Q: What does HSE06 give for CaAg2AlF8 in P2/m, No. 10?
A: The calculated band gap is 0.95 eV.

Q: What does r2SCAN give for FrTlF2 in C2/m, No. 12?
A: The ΔE(VB1–VB2) is 0.22 eV.

Task: estimate the Boltzmann equation in r2SCAN+U, with Bi's mass set to 65 result for BiNiO(AsO4) in P-1, No. 2 (temperature: 300, mass of: Bi, mass: 65.0) (remark: without scattering by spins).
Answer: r2SCAN+U phonon thermal conductivity in the b direction at room temperature from the Boltzmann transport equation with one element's atomic mass changed 5.31 W/m·K and κL along c at room temperature (r2SCAN+U BTE, modified mass for one element) 5.68 W/m·K

Q: What does r2SCAN+rVV10 give for MgIn2SiP4(210) surface in Pc, No. 7?
A: The surface energy γ is 0.82 J m-2.

Q: What does EAM (force field) give for Ti2TaPd in P4/mmm, No. 123?
A: The Voigt–Reuss–Hill shear modulus is 39.41 GPa, the Young's modulus (Voigt–Reuss–Hill average) is 108.5 GPa, the elastic modulus C11 is 163.2 GPa, the elastic modulus C12 is 137.1 GPa, the elastic modulus C13 is 139.3 GPa and the elastic modulus C33 is 161.5 GPa.

Q: What does r2SCAN+rVV10 give for Rb2TcI2Br4 in C2/m?
A: The maximum integrated spin magnetization within an atomic sphere is 2.21 μ_B.

Q: What does rVV10 give for Mo3S3Se2Te in Cm, No. 8?
A: The lowest ω_opt(Γ) (< 0 if imaginary) is 90.36 1/cm.

Q: What does PBEsol+U give for MnBAsO in Pmc21, No. 26?
A: The highest spin magnetic moment among all atomic sites is 4.203 μ_B.

Q: What does r2SCAN+U+rVV10 give for CrI2·2H2O in C2/m, No. 12?
A: The absolute difference between majority- and minority-spin VBM energies is 1.62 eV and the opposite-spin conduction band edge above the CBM is 1.79 eV.

Task: estimate the r2SCAN result for PdPtGe2 in P-3m1, No. 164.
Answer: EFG Vzz (Pd) -6.36 ×10²¹ V/m², EFG asymmetry parameter η at the Pd site 0.00, size of the Pd NMR quadrupolar coupling CQ 101 MHz, highest ν_NQR(Pd) 30.4 MHz, EFG Vzz (Ge) 3.55 ×10²¹ V/m² and EFG asymmetry parameter η at the Ge site 0.01

Task: estimate the r2SCAN result for the (101) surface of GaAlTeO6 in P42nm (ending in O over Al, from the bulk band edges).
Answer: surface EA 4.98 eV

Q: What does r2SCAN shifted to the HSE06 gap give for Ba2CdUO6 in C2/m, No. 12?
A: The refractive index nb at 589 nm is 2.05, the RI at 589 nm (almost normal to the bc plane) is 2.05 and the refractive index at 9° from [001] at a wavelength of 589 nm is 2.07.